Simulation summary

formula, space group, method, result
TlMgSbBr6, "P-31c, #163", HSE06, volume of the conventional unit cell (Z = 2) 649.0 Å³; volume per atom 36.06 Å³
Ti9ZnIn2, "P4/mmm, #123", r2SCAN, cell volume V 216.0 Å³; number of formula units Z 1
ZnInAl10, "C2/m, #12", r²SCAN+D3(BJ)-ATM, conventional cell volume 394.3 Å³; number of atoms in the cell 24
NpS2, "Fm-3m, #225", r2SCAN, cell volume V 273.8 Å³; number of atoms in the cell 12; volume per atom 22.82 Å³
NbRh8, I4/mmm, r²SCAN+rVV10, volume of the unit cell (Z = 2) 251.3 Å³
Cd2SnZn2Te5, Cc, PBEsol, volume of the conventional unit cell (Z = 4) 1284 Å³
NaScO2, "I-42d, #122", optB88-vdW, volume of the conventional unit cell 244.6 Å³; number of formula units Z 4
KHBr2, "I4/mcm, #140", r2SCAN, unit cell volume 443.3 Å³; number of atoms in the cell 16; volume per atom 27.71 Å³
RbKZnTe, F-43m, r2SCAN, volume of the unit cell 596.3 Å³; number of formula units Z 4
PbGe5Si2, "Pmm2, #25", HISS, unit-cell volume (8 atoms) 187.8 Å³; volume per atom 23.47 Å³
PdAuSn4Sb4, "C222, #21", MACE-MPA-0 (machine-learned potential), conventional cell volume 523.9 Å³; number of atoms in the cell 20
NbIr5, "Cmmm, #65", r2SCAN, cell volume V 175.9 Å³; number of formula units Z 2
FePt5, "C2/m, #12", PET-OMat-S (machine-learned potential), unit cell volume (Z = 2) 181.8 Å³; volume per atom 15.15 Å³
ScHf2N3, P-3m1, r2SCAN, unit cell volume (Z = 1) 69.06 Å³
Ga2O, P21/c, r2SCAN, unit cell volume (Z = 8) 380.9 Å³
AgNi8CuSn2, P3m1, HISS, cell volume (Z = 1) 149.3 Å³; volume per atom 12.44 Å³
CaZn2N2, "I4/mmm, #139", r2SCAN, volume of the unit cell 127.5 Å³; number of atoms in the cell 10
W2Pt4NiSi5, "Pm, #6", r2SCAN, conventional cell volume 176.1 Å³; number of formula units Z 1
Ag4SnSb, "P4mm, #99", PBEsol, cell volume (Z = 1) 120.0 Å³
lead zirconate, "P4mm, #99", rVV10, unit cell volume (5 atoms) 75.05 Å³
B2 RhZr, -, PBE, cell volume (2 atoms) 35.72 Å³
CsRh48Te8, "P4mm, #99", r²SCAN+rVV10, conventional cell volume 987.8 Å³; number of formula units Z 1
MgS, F-43m, PBEsol+D3(BJ), cell volume V (Z = 4) 175.3 Å³
schreibersite (Fe2NiP), -, r2SCAN, cell volume V (32 atoms) 355.8 Å³; volume per atom 11.12 Å³
Sr3As4O12Br2, P-3, r²SCAN+rVV10, unit-cell volume (Z = 1) 337.3 Å³; volume per atom 16.06 Å³
PbSiCSn, P3m1, MACE-MPA-0 (machine-learned potential), unit cell volume 170.9 Å³; number of formula units Z 2
Ru4Pd5, "I4/mmm, #139", HSE06, cell volume 254.6 Å³; number of formula units Z 2
InAl4P3As2, "R3m, #160", PBE, "unit-cell volume (hexagonal axes, 30 atoms) 689.0 Å³"
Ti6ZnSi, "Pm-3, #200", HSE06, conventional cell volume (Z = 1) 126.0 Å³; volume per atom 15.76 Å³
Ti5Mn4Ir, P4/mmm, r2SCAN, volume of the conventional unit cell 137.6 Å³; number of atoms in the cell 10
Rh4PdGa5, "P4/mmm, #123", r2SCAN, cell volume 137.6 Å³; number of atoms in the cell 10
half-Heusler PdMnSb, -, PBEsol, volume of the conventional unit cell 229.2 Å³; number of atoms in the cell 12; volume per atom 19.10 Å³